Formula, Symmetry, Theory, Result
CoIn4, Im-3m, r²SCAN, "Drude plasma frequency 6.55 eV; v_F,rms 9.04 ×10⁵ m/s; λ × ρ_0 11.1 ×10⁻¹⁶ Ω m²; spin polarization of the current 56 %"
Fr2USe3, Cmcm, r2SCAN+rVV10, largest sphere-integrated spin magnetic moment 1.89 μ_B
Sc2TiPd3, Cmmm, r²SCAN, unscreened plasma energy of the conduction electrons 4.50 eV; minimum Drude plasma frequency over polarization directions 3.23 eV; position of the lowest plasmon resonance 10.90 eV; −Re(ε)/Im(ε) at a wavelength of 633 nm 0.53; total solar absorptance of an opaque surface 43 %; luminous transmittance T_lum for a 10 nm thin film 48 %
Ti7Br16, P21/c, HSE06, max. abs. magnetic moment per Ti atom (within atomic spheres) 1.60 μ_B